At the r2SCAN+U+rVV10 level, BrFe3O7Sb2 in R3m, rhombohedral shows a bulk modulus of 50 GPa.

At the PBEsol+SOC level, RbMnCl3 (rubidium manganese trichloride) in P4/mbm, tetragonal (remark: not the ground state) shows a magnetic moment per atom of 1.00 μB/atom.

According to optPBE-vdW, BiF6NiRb in P3, trigonal has a largest atomic spin magnetic moment of 1.675 μB.

According to PET-MAD-S 1.6 (machine-learned potential), the (110) surface of LiNbOsSn in F-43m (11.1 Å film) has a surface energy σ of 1.55 J/m^2.

According to r2SCAN+rVV10, a Fm-3m LaSb(100)/P63/mmc InGaO3(10-12) stack (remark: this method failed a lab check: work of separation) has a W_sep of 1.29 J/m^2.

At the HSEsol level, FeSi2 in Cmce shows an E_form of -0.18 eV per atom. Experimentally, FeSi2 (Cmce) has a formation enthalpy of -18.6 kcal/mol (298 K).

At the r2SCAN and r2SCAN+rVV10 level, AgAlGeSe4 in I-4 (remark: signs depend on the cell's orientation) shows a Pockels tensor component r41 (electronic part) of 3.56 pm/V, a Pockels tensor component r63 (electronic part) of 3.65 pm/V, a Pockels tensor component r51 (electronic part) of -0.14 pm/V and a Pockels tensor component r13 (electronic part) of -0.15 pm/V.

According to r2SCAN+rVV10, ML SnSe2 in contact with Cr(100) (remark: the sheet didn't stay whole) has a work of separation without relaxation of 6.709 J/m^2, an interlayer spacing at the contact of 1.574 angstrom, a WF of the contact of 4.213 eV and a VL shift on addition of the two-dimensional layer of 1.113 eV.

At the r2SCAN+SOC level, the In_Au defect (6-fold site) in Au3Ni3Te8 in R-3m, rhombohedral (site fraction 1/6) (remark: doubtful: it includes the strain energy of another functional's geometry) shows a substitution energy of -0.53 eV.

According to r²SCAN, Au3Zn5Zr2 in Cmc21, orthorhombic has an average Bader volume of Zr of 15.3 Å³, an average Bader volume of Au of 23.5 Å³ and an average Bader volume of Zn of 14.0 Å³.

According to GW (G0W0@r2SCAN), AlInS2 in Cm, monoclinic has a calculated E_g (direct) of 2.007 eV.

At the r²SCAN level, GeLi4O6Pd in C2, monoclinic shows an electron effective mass at 8° from [101] of 2.2 m0, an electron effective mass along [010] of 4.5 m0 and an electron effective mass at 9° from [10−1] of 7.8 m0.